Crystal  Symmetry  System  Theory  Remark  Result  observed
InAl4PAs4  R3m, no. 160  -  PET-OMat-S+D3(BJ) (machine-learned potential)  -  elastic stiffness c44 31.62 GPa; νH 0.281; hardness (Vickers, empirical estimate) 5.502 GPa; longitudinal acoustic velocity (polycrystalline average) 5.502 km s⁻¹; speed of sound (shear waves, polycrystal) 3.038 km s⁻¹; θD from the mean sound velocity 353.0 K  -
Ag3Cu4  I4/mmm, no. 139  -  MACE-MPA-0 (machine-learned potential)  -  elastic stiffness c44 55.62 GPa; νH 0.386; longitudinal acoustic velocity (polycrystalline average) 3.764 km s⁻¹; speed of sound (shear waves, polycrystal) 1.624 km s⁻¹; θD from the mean sound velocity 223.2 K  -
ZnNi2Br6  P-31m, no. 162  -  r²SCAN+rVV10  -  elastic stiffness c44 5.98 GPa; maximum site-projected spin moment 1.536 Bohr magnetons; νH 0.271  -
FrOsF6  R-3m, no. 166  -  HSE03  -  elastic stiffness c44 2.97 GPa; maximum site-projected spin moment 1.726 Bohr magnetons; νH 0.308; longitudinal acoustic velocity (polycrystalline average) 1.834 km s⁻¹; speed of sound (shear waves, polycrystal) 0.966 km s⁻¹; θD from the mean sound velocity 117.0 K  -
LiIn4F5  I4/m, no. 87  -  SevenNet-0+D3(BJ) (machine-learned potential)  -  elastic stiffness c44 16.47 GPa; νH 0.397; longitudinal acoustic velocity (polycrystalline average) 3.056 km s⁻¹; speed of sound (shear waves, polycrystal) 1.265 km s⁻¹; θD from the mean sound velocity 167.8 K  -
Hf2V3Fe  R-3m, no. 166  -  MACE-MPA-0 (machine-learned potential)  -  elastic stiffness c44 66.37 GPa; νH 0.344; longitudinal acoustic velocity (polycrystalline average) 4.892 km s⁻¹; speed of sound (shear waves, polycrystal) 2.388 km s⁻¹; θD from the mean sound velocity 319.2 K  -
Mn2RuAuSb2  P-4m2, no. 115  -  MACE-MPA-0 (machine-learned potential)  -  elastic stiffness c44 28.70 GPa; νH 0.372; longitudinal acoustic velocity (polycrystalline average) 3.667 km s⁻¹; speed of sound (shear waves, polycrystal) 1.656 km s⁻¹; θD from the mean sound velocity 203.2 K  -
chalcopyrite MgSiP2  I-42d, no. 122  -  PET-OMAD-S (machine-learned potential)  -  elastic stiffness c44 48.04 GPa; νH 0.316; longitudinal acoustic velocity (polycrystalline average) 7.094 km s⁻¹; speed of sound (shear waves, polycrystal) 3.676 km s⁻¹; θD from the mean sound velocity 446.1 K  -
Zr2CuGa3  R-3m, no. 166  -  PET-OMat-S (machine-learned potential)  -  elastic stiffness c44 71.13 GPa; νH 0.232; longitudinal acoustic velocity (polycrystalline average) 5.363 km s⁻¹; speed of sound (shear waves, polycrystal) 3.169 km s⁻¹; θD from the mean sound velocity 408.4 K  -
TaAg3  I4/mmm, no. 139  using the TaPd3 cell parameters  HSE06  -  elastic stiffness c44 99.57 GPa  -
Na  Im-3m, no. 229  -  AM05  from a calculation that gave no moduli  elastic stiffness c44 5.8 GPa; elastic stiffness c66 5.8 GPa  C44 = 4.19 GPa (single crystal, 299 K, adiabatic)
TiTa3Co7Cu  P3m1, no. 156  -  PET-OMat-S (machine-learned potential)  -  elastic stiffness c44 52.61 GPa; νH 0.326; longitudinal acoustic velocity (polycrystalline average) 5.112 km s⁻¹; speed of sound (shear waves, polycrystal) 2.599 km s⁻¹; θD from the mean sound velocity 371.7 K  -